{"compound": "rhombohedral BeSiF6", "space_group": "No. 148", "method": "r²SCAN0", "computed band gap [eV]": 12.9}